First-principles data

vdW-DF2 predicts that As2 Nb1 Ta1 [No. 44] ((001)-plane biaxial strain: +2.4%, cell clamped out of plane) (remark: without LO-TO splitting) has a highest zone-center phonon frequency of 218 cm⁻¹. HSE06 hybrid DFT predicts that Ag2MgSnSe2S2 [C2] has a calculated band gap of 1.64 eV. r2SCAN+rVV10 gives hexagonal VP (10-10) on top of cubic VN (100) a work of separation of 1.74 J/m², a shortest distance across of 1.69 Å and a contact potential of 1.08 eV. r2SCAN+rVV10 predicts that orthorhombic CaBr2 (100) on top of triclinic HfZrO4 (110) [baddeleyite (110)] has a work of separation of 0.94 J/m², a shortest distance across of 2.22 Å and an interface dipole of 1.88 eV. r2SCAN meta-GGA predicts that La4 Se5 Y1 [No. 139] has a formation energy of -2.20 eV per atom. r2SCAN+U predicts that Ca3 Mn2 O9 W1 [No. 14] has a mean Bader charge (Ca) of 1.61 e, a mean Bader charge (Mn) of 1.83 e, a mean Bader charge (W) of 3.18 e and a mean Bader charge (O) of -1.30 e. r2SCAN meta-GGA predicts that BaO2 (barium peroxide) [No. 63] has a lowest optical phonon at the zone centre (negative if imaginary) of 92.21 cm⁻¹. r2SCAN+rVV10 gives Cd1 Rb2 S8 U3 [No. 160] an energy above hull of 51 meV/atom, a cohesive energy of 4.83 eV/atom, a density of 4.64 g/cm³ and a formation energy with spin-orbit coupling of -1.574 eV/atom. r2SCAN+U predicts that F6 K1 Pu1 Rb2 [No. 12] has a mean Bader basin volume (Rb) of 28.2 Å³, a mean Bader basin volume (K) of 19.5 Å³, a mean Bader basin volume (Pu) of 19.1 Å³ and a mean Bader basin volume (F) of 19.0 Å³. r2SCAN meta-GGA predicts that Al4 C2 Ge1 [No. 194] has a formation energy of -0.04 eV per atom. r2SCAN meta-GGA predicts that Fe1 La3 Mn1 S7 [No. 173] (at 600 kelvin) has a frequency below which heat is carried in 100 nm grains (50%) of 38 cm-1 and a frequency below which heat is carried in 100 nm grains (90%) of 105 cm-1. r2SCAN+rVV10 shifted to the HSE06 gap gives C20H14CdO10 [No. 2] a refractive index at long wavelengths of 1.86, an electronic permittivity of 3.47, a refractive index at 589 nm of 1.95, a birefringence at long wavelengths of 0.593, a birefringence at 589 nm of 0.737 and a Abbe number of 11. r2SCAN+DMFT at 600 K with a fixed double counting, paramagnetic predicts that Ca1 Co1 N1 [No. 131] (double counting: fixed, bands: r2scan, kelvin: 600) has a paramagnet's gap by DMFT of 0.0 eV, a paramagnet's largest lasting local moment along one axis by DMFT of 1.06 μB and a largest instantaneous local moment along one axis by DMFT of 1.64 μB. r2SCAN meta-GGA gives Fe2 Mn1 Sn1 [No. 107] a resistivity times mean free path along worst axis of 39.1 ×10⁻¹⁶ Ω m². HSE06 hybrid DFT predicts that an O interstitial in amorphous Si2N2O (remark: this method failed its lab check in oxides; a learned potential made the glass; the carrier often lies away from the defect) has a standard deviation over sites of the transition level above valence band (+1/0) of 0.65 eV. r2SCAN meta-GGA predicts that Bi2 K4 O1 [No. 139] has a contrast of the reflectance between polarisations at 633 nm of 68 points.